First-principles data

compound  space group  system  functional  remark  unit-cell parameter b [angstrom]
C10H16O5  P1  at 1 GPa  rVV10  doubtful  6.468